DFT results

ZrInSr2O6 (P2_1/c) by r2SCAN meta-GGA => 46 component of the elastic stiffness tensor in Voigt notation -1.9 GPa
C12H16CoN6O2S2 (P-1) by r2SCAN+rVV10 => 44 component of the elastic stiffness tensor in Voigt notation 4.7 GPa, 55 component of the elastic stiffness tensor in Voigt notation 9.2 GPa, 66 component of the elastic stiffness tensor in Voigt notation 4.3 GPa, 14 component of the elastic stiffness tensor in Voigt notation -2.1 GPa, 15 component of the elastic stiffness tensor in Voigt notation -3.1 GPa, 16 component of the elastic stiffness tensor in Voigt notation -2.6 GPa
V2O5 (P2_1/c) by r2SCAN+rVV10 => 11 component of the elastic stiffness tensor in Voigt notation 60.0 GPa, 12 component of the elastic stiffness tensor in Voigt notation 13.6 GPa, 13 component of the elastic stiffness tensor in Voigt notation 17.2 GPa, 22 component of the elastic stiffness tensor in Voigt notation 35.1 GPa, 23 component of the elastic stiffness tensor in Voigt notation 19.3 GPa, 33 component of the elastic stiffness tensor in Voigt notation 46.3 GPa
RuY2Ge2 (C2/m) by r2SCAN meta-GGA => 46 component of the elastic stiffness tensor in Voigt notation -1.5 GPa
Ni7Sc2 (P6_3/mmc) by r2SCAN meta-GGA => 11 component of the elastic stiffness tensor in Voigt notation 276 GPa, 12 component of the elastic stiffness tensor in Voigt notation 128 GPa, 13 component of the elastic stiffness tensor in Voigt notation 103 GPa, 33 component of the elastic stiffness tensor in Voigt notation 311 GPa, 44 component of the elastic stiffness tensor in Voigt notation 67.4 GPa
VCu3Te2S2 (Cmm2) by r2SCAN meta-GGA => 11 component of the elastic stiffness tensor in Voigt notation 98.5 GPa, 12 component of the elastic stiffness tensor in Voigt notation 23.7 GPa, 13 component of the elastic stiffness tensor in Voigt notation 23.7 GPa, 22 component of the elastic stiffness tensor in Voigt notation 69.9 GPa, 23 component of the elastic stiffness tensor in Voigt notation 19.7 GPa, 33 component of the elastic stiffness tensor in Voigt notation 73.2 GPa
ZnBi4O9 (P2/c) by r2SCAN meta-GGA => 44 component of the elastic stiffness tensor in Voigt notation 35.8 GPa, 55 component of the elastic stiffness tensor in Voigt notation 45.4 GPa, 66 component of the elastic stiffness tensor in Voigt notation 38.3 GPa, 15 component of the elastic stiffness tensor in Voigt notation -20.0 GPa, 25 component of the elastic stiffness tensor in Voigt notation -12.2 GPa, 35 component of the elastic stiffness tensor in Voigt notation -18.7 GPa
KGeTaS5 (P-1) by r2SCAN meta-GGA => 44 component of the elastic stiffness tensor in Voigt notation 10.9 GPa, 55 component of the elastic stiffness tensor in Voigt notation 17.9 GPa, 66 component of the elastic stiffness tensor in Voigt notation 12.5 GPa, 14 component of the elastic stiffness tensor in Voigt notation 2.1 GPa, 15 component of the elastic stiffness tensor in Voigt notation -5.7 GPa, 16 component of the elastic stiffness tensor in Voigt notation -2.0 GPa
Gd3La13O24 (P1) by r2SCAN meta-GGA => 24 component of the elastic stiffness tensor in Voigt notation -0.1 GPa, 25 component of the elastic stiffness tensor in Voigt notation 0.4 GPa, 26 component of the elastic stiffness tensor in Voigt notation -6.5 GPa, 34 component of the elastic stiffness tensor in Voigt notation 2.5 GPa, 35 component of the elastic stiffness tensor in Voigt notation 1.9 GPa, 36 component of the elastic stiffness tensor in Voigt notation 8.1 GPa
GaLa2Si (Amm2) by r2SCAN meta-GGA => 11 component of the elastic stiffness tensor in Voigt notation 117 GPa, 12 component of the elastic stiffness tensor in Voigt notation 33.0 GPa, 13 component of the elastic stiffness tensor in Voigt notation 25.1 GPa, 22 component of the elastic stiffness tensor in Voigt notation 106 GPa, 23 component of the elastic stiffness tensor in Voigt notation 41.8 GPa, 33 component of the elastic stiffness tensor in Voigt notation 113 GPa
VO(SeO3) (P21/c) by r2SCAN+U => 11 component of the elastic stiffness tensor in Voigt notation 53.0 GPa, 12 component of the elastic stiffness tensor in Voigt notation 30.8 GPa, 13 component of the elastic stiffness tensor in Voigt notation 34.0 GPa, 22 component of the elastic stiffness tensor in Voigt notation 182 GPa, 23 component of the elastic stiffness tensor in Voigt notation 81.2 GPa, 33 component of the elastic stiffness tensor in Voigt notation 151 GPa
MoVCrO7 (P-1) by r2SCAN+U => 11 component of the elastic stiffness tensor in Voigt notation 150 GPa, 12 component of the elastic stiffness tensor in Voigt notation 39.7 GPa, 13 component of the elastic stiffness tensor in Voigt notation 90.8 GPa, 22 component of the elastic stiffness tensor in Voigt notation 150 GPa, 23 component of the elastic stiffness tensor in Voigt notation 47.1 GPa, 33 component of the elastic stiffness tensor in Voigt notation 184 GPa